We ran phonons alone in r2SCAN, at 300 K on tetragonal YNi₂SiP (I4mm, No. 107) and found that its mean free path of electrons at 300 K in r2SCAN is 10.6 nm.
We ran phonons alone in r2SCAN, at 300 K on NiAs-type titanium arsenide (P6₃/mmc, No. 194) and found that its mean free path of electrons at 300 K in r2SCAN is 4.2 nm.
We ran phonons alone in r2SCAN, at 300 K on orthorhombic NbW (Imma, No. 74) and found that its mean free path of electrons at 300 K in r2SCAN is 14.0 nm.
When L12 YAl3 (Pm-3m) is calculated with phonons alone in r2SCAN, at 300 K, the mean free path of electrons at 300 K in r2SCAN is 18.3 nm.
We ran phonons alone in r2SCAN, at 300 K on LaPd2Si2 (I4/mmm) and found that its mean free path of electrons at 300 K in r2SCAN is 7.5 nm.
We ran phonons alone in r2SCAN, at 300 K on CuBeSi (F-43m) and found that its mean free path of electrons at 300 K in r2SCAN is 10.5 nm.
When Th3NiGa2Al3 (P-62m) is calculated with phonons alone in r2SCAN, at 300 K, the mean free path of electrons at 300 K in r2SCAN is 3.6 nm.
We ran phonons alone in r2SCAN, at 300 K on Pt4Zn2Si (P4/mmm) and found that its mean free path of electrons at 300 K in r2SCAN is 25.2 nm.
When cubic Rh₂ZnAl (Fm-3m, No. 225) is calculated with phonons alone in r2SCAN, at 300 K, the mean free path of electrons at 300 K in r2SCAN is 37.6 nm.
When tetragonal RaIr₂Si₂ (I4/mmm, No. 139) is calculated with phonons alone in r2SCAN, at 300 K, the mean free path of electrons at 300 K in r2SCAN is 13.8 nm.
When orthorhombic Ca₂Pd₂Cu (Immm, No. 71) is calculated with phonons alone in r2SCAN, at 300 K, the mean free path of electrons at 300 K in r2SCAN is 22.1 nm.
When Li2IrSi3 (P63/mmc) is calculated with phonons alone in r2SCAN, at 300 K, the mean free path of electrons at 300 K in r2SCAN is 5.9 nm.